Simulation summary

When tetragonal C<sub>4</sub>HfPTi<sub>4</sub> (I4/mmm, No. 139) (on the lattice of HfZr4C4P) is calculated with DFT (LDA), the computed VBM–CBM gap is 0.00 eV.

When Y3Pd2Zn (P4/mmm) is calculated with DFT-r2SCAN, the average volume per atom is 21.8 Å³/atom.

We ran DFT-PBEsol on hexagonal PPdSr (P-6m2, No. 187) and found that its formation energy is -1.04 eV per atom.

When Al as a dilute alloying solute in orthorhombic Ni<sub>2</sub>Si is calculated with DFT-r2SCAN (remark: it replaces Si; with a chemical potential of -1.27 eV for the replaced atom), the solution energy referenced to the solute's elemental chemical potential is -1.32 eV.